First-principles data

At the LDA level, Mg2Si2As3P (No. 5) (remark: doubtful: it includes the strain energy of another functional's geometry) shows an E_f of -0.33 eV atom⁻¹.

According to r2SCAN, Al6GaN3As4 (No. 160) has an E_f of -0.53 eV atom⁻¹.

According to r2SCAN+rVV10, KBiCdBr6 (P-31c) has an E_f of -1.15 eV atom⁻¹.

According to PET-OMat-S (machine-learned potential), Ti4TaMn (No. 12) has an E_f of -0.10 eV atom⁻¹.

At the r2SCAN level, NaAlP2O7 (No. 14) shows an E_f of -2.69 eV atom⁻¹.

According to PBEsol, Ba2Zn4Si3GeO14 (No. 6) has an E_f of -2.37 eV atom⁻¹.

At the r2SCAN+rVV10 level, TlHg2TcCl8 (No. 2) shows an E_f of -0.95 eV atom⁻¹.

At the r2SCAN level, AuZn5 (No. 189) shows an E_f of -0.12 eV atom⁻¹.

According to r2SCAN, ZnSbF5 (No. 14) has an E_f of -2.49 eV atom⁻¹.

According to r2SCAN, Fe2Pd6Cu (Fmmm) has an E_f of -0.16 eV atom⁻¹.

According to r2SCAN, Y2Zr3Rh4 (P21/c) has an E_f of -0.79 eV atom⁻¹.

According to r2SCAN+rVV10, NaC4 (No. 2) has an E_f of 0.01 eV atom⁻¹.

According to PBEsol, CoBe3O (P-4m2) has an E_f of -1.15 eV atom⁻¹.

According to r2SCAN, CrIr3 (Pmmn) has an E_f of -0.18 eV atom⁻¹.

According to r2SCAN, SrPd2Au10 (No. 69) has an E_f of -0.25 eV atom⁻¹.

At the HSEsol level, B2 LuIr shows an E_f of -1.02 eV atom⁻¹. In the lab, it shows a formation enthalpy of -171 kJ/mol (298 K, high temperature calorimetry).

According to LDA, Na2LiMoF6 (No. 225) has an E_f of -2.68 eV atom⁻¹.

According to r2SCAN, Ca3Ag4Al5Si2 (Immm) has an E_f of -0.21 eV atom⁻¹.

According to r2SCAN+rVV10, RbUTeSe (No. 160) has an E_f of -1.40 eV atom⁻¹.

According to r2SCAN+U, Cu2CmO4 (No. 88) has an E_f of -1.81 eV atom⁻¹.

According to r2SCAN+rVV10, C10H12N4O5 (No. 2) has an E_f of -0.43 eV atom⁻¹.

At the r2SCAN+U+rVV10 level, Ca3VI8 (No. 166) shows an E_f of -1.56 eV atom⁻¹.

According to r2SCAN, Y3CoIn3Si2 (No. 189) has an E_f of -0.60 eV atom⁻¹.

According to SCAN, ZrAuIn (No. 111) (remark: doubtful: it includes the strain energy of another functional's geometry) has an E_f of -0.56 eV atom⁻¹.